monoclinic Ga2CoY8 in #12; r²SCAN; total spin moment per formula unit: 0.00 μB
cubic MnPt in #221; LAK (remark: not the ground state); total spin moment per formula unit: 4.67 μB
trigonal GaNiFe in #164; r²SCAN; total spin moment per formula unit: 2.92 μB
orthorhombic Au2Cd2I5Br in #22; PBE; total spin moment per formula unit: 0.00 μB
beta-CrRbCl3; MS-B86bl (remark: other calculations of this phase find no net moment); total spin moment per formula unit: 4.0 μB
trigonal CrSrLiF6 in #149; r2SCAN+U; total spin moment per formula unit: 3.00 μB
orthorhombic LiCsO in #62; HSE06; total spin moment per formula unit: 0.00 μB
Ca2Au2CoNiP4 in C222; r²SCAN (remark: doubtful: two programs disagree under PBEsol; another spin order may be lower); total spin moment per formula unit: 1.54 μB
monoclinic Mo2ZrO8 in #12; rev-vdW-DF2; total spin moment per formula unit: 0.00 μB
Mn3Fe3PdNi in C2/m; MS-PBEl (remark: another spin order may be lower); total spin moment per formula unit: 16.70 μB
Cs2MgGeSe4 in I-42m; HSE06+D3; total spin moment per formula unit: 0.00 μB
tetragonal Ni2SrNaN2 in #115; r²SCAN; total spin moment per formula unit: 0.00 μB
monoclinic Hg2CsCl5 in #11; r2SCAN+rVV10; total spin moment per formula unit: 0.00 μB
tetragonal CuFeAg2Sb2O8 in #81; PBEsol (remark: another spin order may be lower); total spin moment per formula unit: 5.05 μB
hexagonal AuBaSi in #194; r2SCAN+rVV10; total spin moment per formula unit: 0.00 μB
hexagonal Re3NbS2Se6 in #187; rev-vdW-DF2 (remark: another spin order may be lower); total spin moment per formula unit: 0.63 μB